Calculated properties

formula & symmetry & system & theory & refractive index at 589 nm including excitonic effects \\
\hline
Li$_{2}$H$_{6}$PtO$_{6}$ & P$\bar{3}$ & (0001)-plane biaxial strain: -0.75% & G0W0+BSE & 1.818 \\
In$_{2}$Hf$_{2}$O$_{7}$ & C2/m & with the lattice vectors of Ga$_{2}$Hf$_{2}$O$_{7}$ & G0W0+BSE & 2.152 \\